{"formula": "monoclinic Sr2VO4", "sg": "P2_1/c, monoclinic", "xc": "r2SCAN+U and HSE06", "highest polar longitudinal frequency [cm-1]": 836}
{"formula": "hexagonal strontium nickelate (SrNiO3)", "sg": "P6_3mc, hexagonal", "xc": "r2SCAN+U", "highest polar longitudinal frequency [cm-1]": 686}
{"formula": "trigonal ZnTiTeO6", "sg": "P-31c, trigonal", "xc": "DFT-r2SCAN", "highest polar longitudinal frequency [cm-1]": 742}
{"formula": "tetragonal NiRhTeO6", "sg": "P4_2nm, tetragonal", "xc": "PBEsol+U", "highest polar longitudinal frequency [cm-1]": 719}
{"formula": "rhombohedral CuMnF6", "sg": "R-3, rhombohedral", "xc": "r2SCAN+U and HSE06", "highest polar longitudinal frequency [cm-1]": 715}
{"formula": "monoclinic Ba2AgWO6", "sg": "C2/m, monoclinic", "xc": "r2SCAN and HSE06", "highest polar longitudinal frequency [cm-1]": 726}
{"formula": "orthorhombic BaSi2O2N2", "sg": "Cmc2_1, orthorhombic", "xc": "DFT-r2SCAN", "highest polar longitudinal frequency [cm-1]": 1087}
{"formula": "orthorhombic SrLaInO4", "sg": "Pca2_1, orthorhombic", "xc": "DFT-r2SCAN", "highest polar longitudinal frequency [cm-1]": 624}
{"formula": "orthorhombic BaSrZnO3", "sg": "Cmcm, orthorhombic", "xc": "DFT-r2SCAN", "highest polar longitudinal frequency [cm-1]": 536}
{"formula": "rhombohedral Mg2ScCr3S8", "sg": "R-3m, rhombohedral", "xc": "r2SCAN and HSE06", "highest polar longitudinal frequency [cm-1]": 419}
{"formula": "trigonal InSnAsSe", "sg": "P3m1, trigonal", "xc": "r2SCAN and r2SCAN+rVV10", "highest polar longitudinal frequency [cm-1]": 232}
{"formula": "monoclinic Pb4TiO6", "sg": "Cc, monoclinic", "xc": "DFT-r2SCAN", "highest polar longitudinal frequency [cm-1]": 767}